Q: What does r2SCAN+U give for Mg4VO5 (R-3m)?
A: The theoretical least direct gap is 2.68 eV.

Task: estimate the r²SCAN result for La₄Mg₃Al (R3̄m).
Answer: theoretical band gap 0.00 eV

Task: estimate the r2SCAN+rVV10 result for the (001) surface of Li2Sr3Ge3 (Cmcm).
Answer: surface energy 0.81 J/m²

Q: What does GGA-PBEsol give for Mg2Cd4ZnSe7 (R3m)?
A: The lowest optical phonon at the zone centre (negative if imaginary) is 20.06 cm⁻¹, the mean lattice thermal conductivity at 300 K is 4.634 W/(m K), the lattice thermal conductivity across the c axis at 300 K is 5.009 W/(m K), the lattice thermal conductivity along the c axis at 300 K is 3.884 W/(m K) and the mean lattice thermal conductivity at 300 K with a single isotope of each element is 4.748 W/(m K).

Q: What does r²SCAN give for Ti₂Ta₂N₃ (R3̄m)?
A: The volume is 11.2 Å³ per atom.

Task: estimate the r2SCAN+rVV10 with HSE06 band edges result for a face-centered cubic Au (110) contact on orthorhombic FeSi₂ (110) (remark: this method failed a lab check: a barrier's change between two metals on one substrate).
Answer: electron barrier 1.26 eV and hole barrier 0.37 eV

Q: What does r²SCAN give for BeP2O6 (C2221) (remark: has imaginary modes)?
A: The electronic permittivity is 2.30, the refractive index is 1.52, the birefringence is 0.017, the reflectance below the gap is 0.042, the electronic polarisability is 8.23 Å³ per formula unit and the highest polar longitudinal frequency is 1419 cm-1.

Q: What does r2SCAN+rVV10 give for monoclinic MoO₂ (100) on 1:2 ordered perovskite Ba₃MgNb₂O₉ (0001) (remark: this method failed a lab check: work of separation)?
A: The work of separation is 1.21 J/m².

Task: estimate the SevenNet-l3i5 (machine-learned potential) result for Ti₃Pt₂PdIn₂Al (Amm2).
Answer: bulk modulus 114 GPa

Q: What does r²SCAN give for MnFeAlSi (I4̄m2)?
A: The formation energy is -0.27 eV per atom.

Q: What does r2SCAN+rVV10 give for C₁₇H₁₇N₃OS (P1̄)?
A: The electron density of states mass is 5.7 m_e, the effective density of conduction states at 300 K is 3.4e+20 per cm³, the distance to the next conduction band is 0.00 eV, the hole mass is 9.7 m_e, the hole density of states mass is 6.6 m_e and the effective density of valence states at 300 K is 4.3e+20 per cm³.

Task: estimate the r²SCAN result for MnPt₇Sb₂ (I4/mmm).
Answer: mean Bader basin volume (Mn) 9.7 Å³, mean Bader basin volume (Pt) 19.0 Å³ and mean Bader basin volume (Sb) 16.8 Å³

Task: estimate the r2SCAN+rVV10 result for Hg₆S₅Se (C2/m).
Answer: density of states within about 0.4 eV of the Fermi level 0.384 states/eV per atom

Q: What does r2SCAN+rVV10 give for tungsten(IV) telluride (R3m) (600 K)?
A: The frequency below which heat is carried (50%) is 47 cm-1 and the frequency below which heat is carried (90%) is 87 cm-1.

Task: estimate the r²SCAN result for Sc₂ZrNi₄Ge₄ (Immm).
Answer: mean Bader basin volume (Sc) 10.5 Å³, mean Bader basin volume (Zr) 14.7 Å³, mean Bader basin volume (Ni) 13.5 Å³ and mean Bader basin volume (Ge) 18.5 Å³

Task: estimate the r²SCAN result for Mn₂Rh₃Pt₄ (C2/m).
Answer: quadrupole coupling size (Mn) 1.94 MHz and highest NQR line (Mn) 0.543 MHz